crystal & symmetry & system & method & result & measured \\
\hline
monoclinic osmium trioxide difluoride (OsO3F2) & P21/c & - & r2SCAN+rVV10 & constant-volume heat capacity at 50 K 25.2 J/(mol K); constant-volume heat capacity at 100 K 52.8 J/(mol K); constant-volume heat capacity at 200 K 90.0 J/(mol K); constant-volume heat capacity at 298 K 109.2 J/(mol K); constant-volume heat capacity at 600 K 134.4 J/(mol K); constant-volume heat capacity at 1000 K 143.4 J/(mol K) & - \\
La5Sn3 & P63/mcm & - & DFT-r2SCAN & constant-volume heat capacity at 50 K 124.0 J/(mol K); constant-volume heat capacity at 100 K 174.4 J/(mol K); constant-volume heat capacity at 200 K 192.8 J/(mol K); constant-volume heat capacity at 298 K 196.8 J/(mol K); constant-volume heat capacity at 600 K 198.4 J/(mol K); constant-volume heat capacity at 1000 K 199.2 J/(mol K) & - \\
orthorhombic Pd4TlSb2As & Imm2 & - & DFT-r2SCAN & E above hull 12 meV atom⁻¹; cohesion energy 3.68 eV per atom; density of states at the Fermi level 0.39 per eV per atom; bare Sommerfeld coefficient 7.28 mJ/(mol K²); theoretical density 9.92 g/cm3; formation energy E_f calculated with spin–orbit coupling (SOC) -0.367 eV per atom & - \\
hexagonal ScHf3 & P63/mmc & - & DFT-r2SCAN & E above hull 11 meV atom⁻¹; cohesion energy 5.77 eV per atom; density of states at the Fermi level 0.62 per eV per atom; bare Sommerfeld coefficient 5.88 mJ/(mol K²); theoretical density 10.65 g/cm3; formation energy E_f calculated with spin–orbit coupling (SOC) 0.004 eV per atom & - \\
tetragonal Sr8Sb5S & I-4 & - & r2SCAN+rVV10 & E above hull 41 meV atom⁻¹; cohesion energy 3.72 eV per atom; density of states at the Fermi level 0.52 per eV per atom; bare Sommerfeld coefficient 17.2 mJ/(mol K²); theoretical density 4.69 g/cm3; formation energy E_f calculated with spin–orbit coupling (SOC) -1.398 eV per atom & - \\
tetragonal Ir3Pt & P4/mmm & - & DFT-r2SCAN & E above hull 40 meV atom⁻¹; cohesion energy 6.72 eV per atom; density of states at the Fermi level 1.00 per eV per atom; bare Sommerfeld coefficient 9.44 mJ/(mol K²); theoretical density 22.13 g/cm3; formation energy E_f calculated with spin–orbit coupling (SOC) 0.040 eV per atom & - \\
tetragonal Ag2CuAl & P4mm & - & DFT-r2SCAN & E above hull 69 meV atom⁻¹; cohesion energy 3.36 eV per atom; density of states at the Fermi level 0.24 per eV per atom; bare Sommerfeld coefficient 2.28 mJ/(mol K²); theoretical density 8.40 g/cm3 & - \\
tetragonal Zr2PdCu2 & I4/mmm & - & PBEsol+DMFT & coefficient of the T-linear term in the electronic heat capacity 9.590 mJ/(mol K²) & - \\
hcp rhodium (Rh) & P63/mmc & - & PBEsol+DMFT & coefficient of the T-linear term in the electronic heat capacity 4.731 mJ/(mol K²) & Rh (fcc, Fm-3m): Sommerfeld coefficient = 4.7 mJ/(mol K²) \\
Hf4Ru3Co & Pmmm & - & PBEsol+DMFT & coefficient of the T-linear term in the electronic heat capacity 16.736 mJ/(mol K²) & - \\
Ti3Fe2Co & P4/mmm & - & DFT-r2SCAN & E above hull 7 meV atom⁻¹; cohesion energy 4.97 eV per atom; density of states at the Fermi level 0.48 per eV per atom; bare Sommerfeld coefficient 6.72 mJ/(mol K²); theoretical density 6.61 g/cm3 & - \\
tetragonal La2Mg2Ru & I4/mmm & - & DFT-r2SCAN & E above hull 96 meV atom⁻¹; cohesion energy 3.66 eV per atom; density of states at the Fermi level 0.72 per eV per atom; bare Sommerfeld coefficient 8.45 mJ/(mol K²); theoretical density 5.38 g/cm3 & - \\
V2Al & I4/mmm & - & PBEsol+DMFT & coefficient of the T-linear term in the electronic heat capacity 7.653 mJ/(mol K²) & - \\
orthorhombic La2SbSe5 & Pbam & - & r2SCAN+rVV10 & E above hull 8 meV atom⁻¹; cohesion energy 4.68 eV per atom; density of states at the Fermi level 0.27 per eV per atom; bare Sommerfeld coefficient 5.20 mJ/(mol K²); theoretical density 6.41 g/cm3; formation energy E_f calculated with spin–orbit coupling (SOC) -1.585 eV per atom & - \\
orthorhombic VAl & Cmmm & - & DFT-r2SCAN & cohesion energy 4.44 eV per atom; density of states at the Fermi level 0.37 per eV per atom; bare Sommerfeld coefficient 1.74 mJ/(mol K²); theoretical density 4.45 g/cm3 & - \\
InGa2N3 & Cc & - & DFT-r2SCAN & constant-volume heat capacity at 50 K 16.2 J/(mol K); constant-volume heat capacity at 100 K 44.4 J/(mol K); constant-volume heat capacity at 200 K 84.0 J/(mol K); constant-volume heat capacity at 298 K 109.2 J/(mol K); constant-volume heat capacity at 600 K 136.8 J/(mol K); constant-volume heat capacity at 1000 K 144.6 J/(mol K) & - \\
orthorhombic Ta2Ge & Pnma & - & DFT-r2SCAN & E above hull 6 meV atom⁻¹; cohesion energy 6.98 eV per atom; density of states at the Fermi level 0.33 per eV per atom; bare Sommerfeld coefficient 2.31 mJ/(mol K²); theoretical density 14.27 g/cm3; formation energy E_f calculated with spin–orbit coupling (SOC) -0.396 eV per atom & - \\
tetragonal Ti4IrAg & P4/mmm & at 8 GPa & PBEsol+DMFT & coefficient of the T-linear term in the electronic heat capacity 8.250 mJ/(mol K²) & - \\
SrCa3Pd & Amm2 & - & DFT-r2SCAN & E above hull 45 meV atom⁻¹; cohesion energy 2.73 eV per atom; density of states at the Fermi level 0.71 per eV per atom; bare Sommerfeld coefficient 8.40 mJ/(mol K²); theoretical density 2.81 g/cm3 & - \\
cubic Fe3Ir4Al8 & Pm-3m & - & DFT-r2SCAN & E above hull 18 meV atom⁻¹; cohesion energy 5.45 eV per atom; density of states at the Fermi level 0.34 per eV per atom; bare Sommerfeld coefficient 11.9 mJ/(mol K²); theoretical density 9.51 g/cm3; formation energy E_f calculated with spin–orbit coupling (SOC) -0.691 eV per atom & - \\
monoclinic Ag2MnCr2S6 & C2/m & - & DFT-r2SCAN & vibrational contribution to the entropy at 50 K 47 J/(mol K); vibrational contribution to the entropy at 100 K 111 J/(mol K); vibrational contribution to the entropy at 200 K 231 J/(mol K); vibrational contribution to the entropy at 298 K 323 J/(mol K); vibrational contribution to the entropy at 600 K 503 J/(mol K); vibrational contribution to the entropy at 1000 K 640 J/(mol K) & - \\
tetragonal Hf2V3FeC2 & P4mm & double counting: fixed, bands: pbesol, kelvin: 600 & PBEsol+DMFT at 600 K with a fixed double counting & magnetic-ion contribution to the states at the poorer edge of the DMFT gap (0 if there is no gap or a wide band sets it) 0.00 %; electronic heat capacity coefficient by DMFT 20.8 mJ/(mol K²) & - \\
NiAu4Ag & P4/mmm & +4.5% shear strain between [100] and [001] & PBEsol+DMFT & coefficient of the T-linear term in the electronic heat capacity 9.834 mJ/(mol K²) & - \\
Sr2IrGa3 & P63/mmc & - & DFT-r2SCAN & E above hull 35 meV atom⁻¹; cohesion energy 3.78 eV per atom; density of states at the Fermi level 0.43 per eV per atom; bare Sommerfeld coefficient 6.06 mJ/(mol K²); theoretical density 7.53 g/cm3; formation energy E_f calculated with spin–orbit coupling (SOC) -0.569 eV per atom & - \\
monoclinic Nb2PdTe4 & C2/m & - & DFT-r2SCAN & E above hull 46 meV atom⁻¹; cohesion energy 4.21 eV per atom; density of states at the Fermi level 0.59 per eV per atom; bare Sommerfeld coefficient 9.66 mJ/(mol K²); theoretical density 7.91 g/cm3; formation energy E_f calculated with spin–orbit coupling (SOC) -0.481 eV per atom & - \\
monoclinic Al4O5 & P21/c & - & PET-MAD, harmonic, on a structure that the potential relaxed and DFT didn't & first phononic band gap edge ratio from a machine-learned interatomic potential (upper/lower, 1 when there is no gap) 1; ZPE (MLIP) 87.0 meV atom⁻¹; vibrational entropy at 298 K by a learned potential 108.9 J/(mol K) & - \\
monoclinic Y4FeAg & C2/c & - & DFT-r2SCAN & E above hull 95 meV atom⁻¹; cohesion energy 4.02 eV per atom; density of states at the Fermi level 0.93 per eV per atom; bare Sommerfeld coefficient 13.14 mJ/(mol K²); theoretical density 5.41 g/cm3 & - \\
orthorhombic TmPdGe & Imm2 & - & DFT-r2SCAN & E above hull 0.0 meV atom⁻¹; density of states at the Fermi level 0.34 per eV per atom; bare Sommerfeld coefficient 2.40 mJ/(mol K²); theoretical density 10.29 g/cm3 & - \\
tetragonal Ni3Pt5 & P4/mmm & - & DFT-r2SCAN & E above hull 1 meV atom⁻¹; cohesion energy 5.42 eV per atom; density of states at the Fermi level 0.87 per eV per atom; bare Sommerfeld coefficient 16.40 mJ/(mol K²); theoretical density 17.47 g/cm3; formation energy E_f calculated with spin–orbit coupling (SOC) -0.112 eV per atom & - \\
trigonal V10Si6C & P-31m & - & DFT-r2SCAN & E above hull 0.0 meV atom⁻¹; cohesion energy 5.53 eV per atom; density of states at the Fermi level 0.71 per eV per atom; bare Sommerfeld coefficient 28.4 mJ/(mol K²); theoretical density 5.48 g/cm3 & - \\
tetragonal Nb5Ga3 & I4/mcm & - & DFT-r2SCAN & vibrational contribution to the entropy at 50 K 16.8 J/(mol K); vibrational contribution to the entropy at 100 K 72.8 J/(mol K); vibrational contribution to the entropy at 200 K 176.0 J/(mol K); vibrational contribution to the entropy at 298 K 248.0 J/(mol K); vibrational contribution to the entropy at 600 K 383.2 J/(mol K); vibrational contribution to the entropy at 1000 K 484.0 J/(mol K) & - \\
tetragonal TiMnCu4Zn2 & P4/mmm & - & DFT-r2SCAN & E above hull 38 meV atom⁻¹; cohesion energy 3.41 eV per atom; density of states at the Fermi level 0.49 per eV per atom; bare Sommerfeld coefficient 9.28 mJ/(mol K²); theoretical density 7.81 g/cm3 & - \\